First-principles data

HSE06 gives Al₂Si₂AsP (space group Cm, no. 8) (remark: doubtful: it includes the strain energy of another functional's geometry) an enthalpy of mixing ΔH_mix from the P3m1 end members AlSiP and AlSiAs of 1.550 meV atom⁻¹.